Calculated properties

| formula | theory | spread of O 1s binding energies across sites (HSE06) [eV] |
|---|---|---|
| perovskite strontium cerate | HSE06, with a core hole | 0.05 |